At the HSE06 level, cesium tetraiodozincate (Pnma, no. 62) shows a calculated bandgap energy of 4.37 eV. According to r2SCAN, Pd₈Al₂Se (P4/mmm, no. 123) has an optical reflectivity R at 450 nm of 60 %, an optical reflectivity R at 550 nm of 64 %, an optical reflectivity R at 633 nm of 66 % and an optical reflectivity R at 650 nm of 67 %. At the DD-RSH-CAM level, an oxygen vacancy in BaAl₄O₇ (Pmn2₁, no. 31) (4b position, fractional coordinates 0.13, 0.73, 0.83) (remark: further charges may be stable) shows a (2+/0) charge transition level above the VBM of 5.62 eV and a (2+/0) charge transition level below the CBM of 2.76 eV. According to r2SCAN, CaLa₅In₃ (P6̄2m, no. 189) has a saturation magnetic polarisation Js of 0.077 T and a Fermi-level spin polarization of 45 %. According to PBEsol, Ge₃C (R3m, no. 160) has a wavenumber of the lowest-lying optical phonon at the Brillouin zone centre (negative if imaginary) of 77.83 cm-1. According to r2SCAN, WFeGe (F4̄3m, no. 216) has a calculated spin-orbit-corrected direct band-gap energy of 1.17 eV. According to r2SCAN, La₂Ag₂Sn₃ (Cmcm, no. 63) has a dNN(Ag–Sn) of 2.78 angstrom, a dNN(La–Ag) of 3.34 angstrom and a dNN(La–Sn) of 3.36 angstrom. At the r2SCAN level, ZnMnSe2 (R3m) shows an energy above the hull (EAH) of 14 meV atom⁻¹, a cohesive energy of 3.32 eV per atom and a ρ_calc of 4.84 g/cm³. As measured, Zn0.5Mn0.5Se (alloy, wurtzite, P63mc) has a density of 4.7869 g/cm³ (X-ray density, X-ray diffraction). According to r2SCAN + SOC, ZnInGaTe4 (I-4) has a thermoelectric power of the undoped crystal parallel to the a axis at 600 K of -411 μV/K, a thermoelectric power of the undoped crystal parallel to the a axis at 900 K of -307 μV/K, a Seebeck coefficient Sc of the undoped material at 600 K of -231 μV/K and a Seebeck coefficient Sc of the undoped material at 900 K of -72 μV/K. According to r2SCAN, platinum containing dissolved ruthenium at 550 kelvin has a grain boundary segregation free energy of 0.069 eV, a segregation energy at the most favorable site of -0.165 eV and a change in crystal volume due to one solute atom of -1.81 Å^3. At the r2SCAN+rVV10 level, Li₂ZnSiTe₄ (I4̄2m, no. 121) shows an electron effective mass for density of states calculations of 0.44 m_0, a DOS effective mass md* for holes of 3.14 m_0, a minimum energy separation to the next conduction band for states near the CBM of 1.05 eV, an effective electron mass mn* in the direction of lowest mass of 0.25 m_0, a maximum directional electron effective mass of 0.32 m_0 and an abs(Ec↑ − Ec↓) of 0.00 eV. According to r2SCAN + SOC, CuRhSnS₄ (Imma, no. 74) (remark: The undoped crystal's own electrons and holes change the coefficient by 10 μV/K or more up to 10¹⁸ per cm³ at 600 K and up to 10¹⁹ at 900 K, and the second set's often at heavier doping and lower temperature too. Those values, of which some even have their sign reversed, hang on the gap, and on giving electrons and holes the same relaxation time. r2SCAN usually makes a gap too narrow. HSE06 gives these bands a gap of 1.55 eV) has a thermoelectric power of the undoped crystal parallel to the a axis at 600 K of -160 μV/K, a thermoelectric power of the undoped crystal parallel to the a axis at 900 K of -232 μV/K, a Seebeck coefficient Sb of the undoped material at 600 K of -637 μV/K, a Seebeck coefficient Sb of the undoped material at 900 K of -469 μV/K, a Seebeck coefficient Sc of the undoped material at 600 K of -504 μV/K and a Seebeck coefficient Sc of the undoped material at 900 K of -384 μV/K. According to r2SCAN, BaCaGa₃ (Cmcm, no. 63) has a spectral width of the hyperbolic regime of 0.00 eV and an absorptive part ε2 of the interband dielectric function averaged from 800 to 2500 nm of 20. According to r2SCAN, K₂ZnO₂ (Ibam, no. 72) has a magnitude of the Zn quadrupole coupling constant of 11.4 MHz, a Zn NQR frequency ν_NQR (highest line) of 3.21 MHz, a Vzz at the O nucleus of -4.71 ×10²¹ V/m², a ηQ(O) of 0.24, a magnitude of the O quadrupole coupling constant of 2.92 MHz and an O NQR frequency ν_NQR (highest line) of 0.865 MHz. At the r2SCAN level, Zr₃Ir₂PdZnGa₂ (Amm2, no. 38) shows an atomic volume of 17.1 Å³/atom. According to r2SCAN+rVV10, Pd3Se8 (R-3) has a Wulff shape elongation of 1, a particle flatness (Wulff model) of 1.02, an area fraction of the dominant facet family in the Wulff shape of 66 %, a weighted surface energy γ̄ (Wulff shape) of 0.482 J/m², a formation energy of a 5 nm nanoparticle of -0.161 eV per atom and a sphericity of the Wulff shape of 0.91.